Calculated properties

Calculations on SrPoO$_3$ (P2$_1$2$_1$2$_1$, no. 19) with DFT-r2SCAN yield a lowest energy change on exchanging the positions of two dissimilar atoms of 0.80 eV.

With DFT-r2SCAN, we obtain for GaCd$_2$AgO$_4$ (I-42m, no. 121) a lowest energy change on exchanging the positions of two dissimilar atoms of 0.49 eV.